Ca2In [Pnma, orthorhombic], (0 0 1)-oriented surface, top layer Ca, then In
functional: DFT (r2SCAN)
surface energy γ: 0.7 J/m²

Cd2Pb4S3Se3 [Pmmm, orthorhombic], m/n superlattice, m = 1, n = 1
functional: hybrid DFT (HSE06)
calculated electronic band gap: 0.9 eV

BaO5Sr2Zr [Immm, orthorhombic]
functional: DFT (r2SCAN)
energy above the ground-state hull: 58 meV/atom
cohesive energy: 6.10 eV/atom
crystal density: 5.38 g cm⁻³

C20H17ClN2O4 [P1]
functional: r2SCAN+rVV10
E_form: -0.1 eV/atom

SnMoS4 [Pmma], +1.6% biaxial strain in the (010) plane, other dimensions held
functional: rev-vdW-DF2
mean nearest-neighbor separation: 2.455 Å
shortest bond length from S to its first coordination sphere: 2.368 Å
longest S–neighbour distance in the first coordination sphere: 2.732 Å

Li8Nb2O9 [P-1, triclinic], Gd substitutional on Li, Wyckoff site 2i, x = 0.29, y = 0.63, z = 0.05
functional: r2SCAN with HSE06 band edges
remark: further charges may be stable
zero-phonon transition energy for hole capture by the q = +1 defect: 3.99 eV

Y2RhSb [Pnma]
functional: DFT (r2SCAN)
E_form: -1.0 eV/atom

CSnV2 MAX phase, double counting: fixed, bands: r2scan, kelvin: 600
functional: r2SCAN+DMFT at 600 K with a fixed double counting
magnetic-ion share of the DMFT DOS at the gap edge where that share is smaller (0 if gapless or if a wide band sets the gap): 0.00 %

Ga4As3P [P-43m], self-trapped electron
functional: DFT (r2SCAN)
remark: no self-trapped carrier was found
polaron self-trapping energy: 0.00 eV

H8KN3 [C2221, orthorhombic]
functional: DFT (r2SCAN)
remark: signs depend on the cell's orientation
d14 coefficient for second-harmonic generation: 0.10 pm/V

Li2SnTe4Zn [I-42m, tetragonal]
functional: hybrid DFT (HSE06)
calculated smallest valence-to-conduction band separation at the same k-point: 1.39 eV

amorphous In0.05Ge0.09Sb0.23Se0.63
functional: r2SCAN+rVV10
remark: a learned potential made the glass
volumetric mass density: 4.95 g cm⁻³